1. YGaI4 (#12), neutral vacancy on the I sublattice (next to 2 Ga and 1 Y), 36-atom supercell, elemental reference states: DFT-LDA (remark: doubtful: it includes the strain energy of another functional's geometry) defect formation energy 3.17 eV
2. NbNi3Se4 (#215): HSE calculated smallest direct gap 1.65 eV
3. Fr2CsK3Br6 (#12): r²SCAN mean high-frequency relative permittivity 2.507, directionally averaged long-wavelength refractive index 1.583
4. Ga4Se3S (#186): r2SCAN+rVV10 and r2SCAN band center of the strongest IR absorption 271 cm⁻¹, band strength A of the most intense IR absorption 537 km/mol, total infrared intensity 1365 km/mol, frequency of the highest polar LO mode 334 cm⁻¹
5. Pd6CoAl2 (Fmmm): DFT-LDA (remark: not the ground state) mean density of states in a window of roughly ±0.2 eV centred on EF 0.987 states/eV per atom, spin polarisation near the Fermi level -62.67 %, maximum atom-resolved spin moment 1.670 Bohr magnetons
6. Ca2GaN (Cmcm): Meep, on r2SCAN 193 nm extinction ratio as a wire-grid polarizer 8.1 dB, TM transmittance of the wire-grid polarizer at 193 nm 21 %
7. LaAg3Ti4O12 (#204): r²SCAN highest ν_NQR(Ti) 2.18 MHz, main component Vzz of the EFG tensor at O 2.91 ×10²¹ V/m², O-site field-gradient asymmetry parameter 0.91, absolute value of eQV_zz/h at the oxygen nucleus 1.80 MHz, highest ν_NQR(O) 0.483 MHz
8. Cu2TiS3 (#9): r²SCAN E_above_hull 41 meV per atom, cohesive energy 4.44 eV per atom, mass density 4.04 g/cm³
9. BaRhAuBi2 (P21/m): r2SCAN+rVV10 main component Vzz of the EFG tensor at Ba 1.86 ×10²¹ V/m², Ba-site field-gradient asymmetry parameter 0.54, absolute value of eQV_zz/h at the barium nucleus 10.6 MHz, highest ν_NQR(Ba) 5.56 MHz, main component Vzz of the EFG tensor at Rh -1.63 ×10²¹ V/m², Rh-site field-gradient asymmetry parameter 0.21
10. CaPtO3 (#63), temperature: 300: Boltzmann equation in PET-MAD, on a structure that the potential relaxed and DFT didn't average κL at 300 K (MLIP, BTE) 28.22 W m⁻¹ K⁻¹, isotopically pure mean κL at 300 K (MLIP, BTE) 28.65 W m⁻¹ K⁻¹, average phonon broadening relative to mode frequency at 300 K from the BTE with a machine-learning force field 0.70 %, coherence (tunnelling) conductivity normalised to total κL at 300 K (BTE, MLIP force constants) 1.00 %, τ_4ph⁻¹/τ_tot⁻¹ for heat-carrying phonons at T = 300 K (machine-learned potential, Boltzmann equation) 5.0 %, κ-weighted median phonon MFP (MLIP, BTE, 300 K) 49.2 nm
11. C7H7ClN2S (#2): r2SCAN + SOC hole-band spin splitting 0.00 meV, valence-band spin-splitting coefficient α 0.00 eV Å, spin splitting of the conduction band 0.00 meV, conduction-band spin-splitting constant α 0.00 eV Å
12. BiInSnO6 (P42nm): r2SCAN shifted to the HSE06 gap calculated energy difference ΔE (absorption onset minus band gap) 0.71 eV, direct optical absorption onset E_onset at 10 μm⁻¹ 3.17 eV, direct optical absorption coefficient α at λ = 589 nm 2.4 per μm, theoretical maximum power conversion efficiency of a 0.5 μm thick solar cell from direct absorption 13.5 %
13. Ba3Zn2Si4 (#12): r²SCAN energy below which phonons contribute half of the electrical resistivity at 77 K 14 meV
14. Ba2AgSi3 (#70), In on the Si site, Wyckoff site 32h, x = 0.11, y = 0.3, z = 0.88, growth conditions giving the lowest defect formation energy: r2SCAN with HSE06 band edges formation energy (charge 0, Fermi level at VBM) 0.89 eV, formation energy (charge -1, Fermi level at VBM) 0.94 eV
15. CoTeO4 (P2/m), at 600 K: r2SCAN+U+rVV10 phononic part of the thermal conductivity 6.7 W m⁻¹ K⁻¹, κL (isotopically pure) 6.7 W m⁻¹ K⁻¹, κ_lat (grain size 100 nm) 5.2 W m⁻¹ K⁻¹, thermal diffusivity α (lattice only) 2.1 mm²/s, CV per unit volume 3.17 MJ/(m³ K), heat-capacity-weighted anharmonic linewidth-to-frequency ratio in percent 4.0
16. ZnIn2GeN4 (#121): r²SCAN (remark: signs depend on the cell's orientation) Pockels tensor component r63 (electronic part) -0.48 pm/V, Pockels tensor component r41 (electronic part) -0.49 pm/V
17. Cu2CoGeSe4 (I-4): r²SCAN nearest-neighbour bond length d(Co–Se) 2.39 Å, nearest-neighbour bond length d(Cu–Se) 2.39 Å, nearest-neighbour bond length d(Ge–Se) 2.42 Å
18. RbGd2CuS4 (#63), at T = 300 K: r²SCAN κL ∥ a (within one 100 nm grain) 3.2 W m⁻¹ K⁻¹, phonon thermal conductivity in the b direction inside one 100 nm grain 1.4 W m⁻¹ K⁻¹, lattice thermal conductivity along the c axis within a single 100 nm grain 1.6 W m⁻¹ K⁻¹
19. wurtzite AlN (#186), As on the N site: DD-RSH-CAM (remark: further charges may be stable) ε(0/1−) − Ev 6.39 eV, Ec − ε(0/1−) 0.08 eV
20. Sr3BiMnO6 (#14): r2SCAN+U main component Vzz of the EFG tensor at Bi -51.2 ×10²¹ V/m², Bi-site field-gradient asymmetry parameter 0.14, absolute value of eQV_zz/h at the bismuth nucleus 523 MHz, highest ν_NQR(Bi) 87.0 MHz, main component Vzz of the EFG tensor at Mn -1.08 ×10²¹ V/m², Mn-site field-gradient asymmetry parameter 0.30
21. Sc3MgN (#8): r²SCAN magnetic moment 0.26 μB per atom
22. V6ZnAl (Amm2): r²SCAN worst-axis ρ0λ 28.9 ×10⁻¹⁶ Ω m²
23. Sr5Si7 (#189): r²SCAN unscreened Drude plasma energy 2.41 eV, minimum unscreened plasma energy over polarizations 0.83 eV, position of the lowest plasmon resonance 12.90 eV, αs (opaque sample) 59 %, luminous transmittance of a 10 nm thick film 36 %, hyperbolic bandwidth 0.13 eV
24. Bi6SeO12 (#148): r²SCAN bismuth 6s occupation number per atom 1.7, centroid of the occupied Bi 6s PDOS (E_VBM = 0) -8.08 eV, bismuth 6p occupation number per atom 1.4, centroid of the occupied Bi 6p PDOS (E_VBM = 0) -3.59 eV, selenium 4p occupation number per atom 1.5, centroid of the occupied Se 4p PDOS (E_VBM = 0) -6.16 eV
25. YMgAgAl (#216): r²SCAN electronic density of states at the Fermi level N(EF) 0.33 per eV per atom
26. BaLaInO4 (#29): r²SCAN average Bader volume per Ba atom 23.6 Å3, average Bader volume per La atom 20.1 Å3, average Bader volume per In atom 11.4 Å3, average Bader volume per O atom 14.9 Å3
27. BaAg2SiSe4 (I222): r2SCAN+rVV10 V/N 25.8 Å³/atom
28. La2TaPt3Si4 (#115): r²SCAN calculated band-gap energy 0.00 eV
29. CaCdGa3 (#119): HISS calculated band-gap energy 0.00 eV
30. CoIrSi (#129): r²SCAN real part of the dielectric function at 633 nm 5.2, optical dielectric constant (imaginary part, 633 nm) 27
31. CsNa(BH4)2 (#166): r²SCAN hole effective mass mh* in the (001) plane 4.0 m₀, hole effective mass along c 5.6 m₀
32. Ag2GaAlS4 (I-4), electrons: r2SCAN + SOC thermoelectric power (TEP) at 300 K with doping of 1e+18 per cubic centimetre -300 μV K⁻¹, thermoelectric power (TEP) at 300 K with doping of 1e+19 per cubic centimetre -126 μV K⁻¹, thermoelectric power (TEP) at 300 K with doping of 1e+20 per cubic centimetre -34 μV K⁻¹